Simulation summary

formula & symmetry & theory & result \\
\hline
Ga$_{4}$PBi$_{2}$Sb & No. 111 & rSCAN & volume of the unit cell 223.9 Å³; number of formula units Z 1 \\
Li2CaSiO4 & I-42m & PBEsol & volume of the conventional unit cell (Z = 2) 163.2 Å³ \\
alpha-elemental iron & - & EAM (force field) & unit cell volume 23.54 Å³; number of atoms in the cell 2 \\
Ru$_{7}$PdSi$_{4}$ & No. 121 & PBEsol & cell volume V 347.3 Å³; number of atoms in the cell 24 \\
CuSe & P42/mmc & PET-OMAD-S (machine-learned potential) & volume of the conventional unit cell 80.59 Å³; number of atoms in the cell 4; volume per atom 20.15 Å³ \\
Fe$_{3}$Ho$_{2}$Si$_{5}$ & No. 128 & r²SCAN & conventional cell volume 577.2 Å³; number of atoms in the cell 40 \\
Mn$_{4}$NiCo$_{3}$ & No. 229 & PBEsol & unit cell volume 181.0 Å³; number of atoms in the cell 16 \\
CuIn$_{2}$Au$_{2}$Sb & No. 160 & HSE06 & volume of the conventional unit cell (hexagonal axes, Z = 3) 403.3 Å³ \\
MoHfTi$_{2}$C$_{4}$ & No. 12 & LDA & unit cell volume 165.3 Å³; number of formula units Z 2 \\
CdCO3 & Pnma & r²SCAN & volume of the unit cell (20 atoms) 238.5 Å³ \\
AuV$_{2}$ & No. 139 & PET-OMat-S (machine-learned potential) & unit-cell volume 89.20 Å³; number of atoms in the cell 6; volume per atom 14.87 Å³ \\
anti-CdI2-type ditantalum carbide & - & HSEsol & unit cell volume (Z = 1) 40.55 Å³ \\
Y5Si3 & I4/mcm & r²SCAN & unit cell volume 777.6 Å³; number of atoms in the cell 32 \\
Al$_{3}$AcSrO$_{7}$ & No. 35 & r²SCAN & volume of the unit cell 671.0 Å³; number of formula units Z 4 \\
Na$_{2}$WO$_{4}$ (sodium wolframate) & No. 63 & LDA & unit cell volume (Z = 4) 398.2 Å³ \\
Ag2ZnO4 & Fd-3m & SevenNet-l3i5 (machine-learned potential) & unit cell volume 730.6 Å³; number of atoms in the cell 56 \\